formula & space group & system & method & remark & surface IP [eV] \\
\hline
α-lithium aluminum hexahydride(11$\bar{2}$0) & - & outermost layer a half layer of Li, subsurface 2 H, from the bulk band edges & hybrid DFT (HSE06) & - & 5.18 \\
BaCo2(PO4)2 & R-3 & (01-12) surface, ending in O over Co, from the bulk band edges & hybrid DFT (HSE06) & - & 6.53 \\
Pb4SSe3 & P21/m & (001) surface, 12.1 Å film & hybrid DFT (HSE06) & - & 4.73 \\
barium chromate (BaCrO$_4$) & No. 63 & (001) slab, film thickness 7.9 Å & DFT-PBEsol & - & 6.94 \\
NdN & Fm-3m & (100) surface, ending in NdN over NdN, from the bulk band edges & hybrid DFT (HSE06) & 4f levels left out & 3.47 \\
Ca1 O6 Sr1 Ti2(100) & No. 121 & film thickness 8.1 Å & DFT (r2SCAN) & - & 6.41 \\
Ca3HfZr2N6 & C2/m & (11-2) surface, ending in 3 N over Ca3HfZr2, from the bulk band edges & DFT (r2SCAN) & - & 3.48 \\
magnesium tetraborate (MgB$_4$O$_7$) & No. 63 & (110) slab, outermost layer BO, subsurface 3 O, from the bulk band edges & hybrid DFT (HSE06) & - & 7.87 \\
Al1 Cu2 Ga1 O4(11$\bar{2}$0) & No. 164 & outermost layer Al1 Cu2 Ga1 O4, subsurface Al1 Cu2 Ga1 O4, from the bulk band edges & DFT (r2SCAN) & - & 4.80 \\
Cu1 Ge4 O12 Tb2(111) & No. 2 & outermost layer GeO, subsurface O, from the bulk band edges & DFT (r2SCAN) & 4f levels left out & 7.28 \\
tolovkite (IrSbS) & - & (001) slab, film thickness 9.0 Å & DFT-PBEsol & - & 4.92 \\
Ni1 O3 Pt1(11$\bar{2}$0) & No. 161 & - & DFT (r2SCAN) & - & 6.35 \\
X2-Y2SiO5 & C2/c & (10-1) surface, ending in O over O and Y, from the bulk band edges & hybrid DFT (HSE06) & - & 8.10 \\
alpha-quartz germanium dioxide(10$\bar{1}$0) & No. 152 & outermost layer Ge, subsurface O, from the bulk band edges & hybrid DFT (HSE06) & - & 11.02 \\
Mg1 N2 Zr1(110) & No. 141 & film thickness 7.9 Å & hybrid DFT (HSE06) & - & 4.19 \\
CsZnAs & P-6m2 & (11-20) surface, 8.4 Å film & vdW-DF3-opt1 & - & 3.37 \\
Mg1 Mn1 O6 Si2(110) & No. 15 & outermost layer O, subsurface Mn, from the bulk band edges & hybrid DFT (HSE06) & - & 7.09 \\
gallium dibromide (GaBr$_2$) & No. 52 & (001) slab, outermost layer 2 Br, subsurface GaBr$_2$, from the bulk band edges & hybrid DFT (HSE06) & - & 7.16 \\
Bi2 La1 S6 Sr1(010) & No. 14 & outermost layer S, subsurface S (out of BiS), Bi (out of BiS) and S, from the bulk band edges & r2SCAN+rVV10 & - & 4.90 \\
TiVO3 & R-3 & (01-12) surface, ending in O over O and TiV, from the bulk band edges & r2SCAN+U & - & 3.84 \\
C10H8CdCl2N2 & Pban & (010) surface, ending in 2 H over 2 H and Cl, from the bulk band edges & hybrid DFT (HSE06) & - & 6.96 \\
silver tetrachloroaluminate (AgAlCl$_4$) & No. 82 & (100) slab & DFT (r2SCAN) & - & 7.68 \\
CaCd2P2 & P-3m1 & (10-10) surface, ending in half a plane of Ca over CdP, from the bulk band edges & hybrid DFT (HSE06) & - & 3.45 \\
Pr2USe5 & Pnma & (001) surface, ending in Se over 3 Se, from the bulk band edges & r2SCAN+rVV10 & 4f levels left out & 5.24 \\
Ca4 Fe1 N4(101) & No. 73 & outermost layer a half layer of N, subsurface CaN, from the bulk band edges & DFT (r2SCAN) & - & 3.16 \\
Cd2 Hg3 S1 Te4(010) & No. 8 & film thickness 4.5 Å & hybrid DFT (HSE06) & - & 5.75 \\
Ca3 O4 Zn1(111) & No. 123 & outermost layer a half layer of CaO, subsurface CaO and ZnO, from the bulk band edges & DFT (r2SCAN) & - & 4.25 \\
Cu1 S7 Si1 Y3(10$\bar{1}$0) & No. 173 & - & DFT (r2SCAN) & - & 5.83 \\
calcium tantalum oxynitride (CaTaO$_2$N) & No. 26 & (100) slab, outermost layer O, subsurface Ta, from the bulk band edges & DFT (r2SCAN) & - & 5.59 \\
Al2 Cu3 Ga1 Se6(111) & No. 5 & outermost layer 3 Cu, subsurface 3 Se, 3 Cu, 3 Se and Ga$_2$Al, from the bulk band edges & hybrid DFT (HSE06) & - & 5.69 \\
plutonium tribromide (PuBr$_3$) & No. 63 & free-standing 2D crystal, layer number N = 1 & HSE06+D3(BJ) & - & 7.16 \\
Ge1 K1 Na1 O3(010) & No. 33 & outermost layer K, subsurface O, from the bulk band edges & hybrid DFT (HSE06) & - & 4.60 \\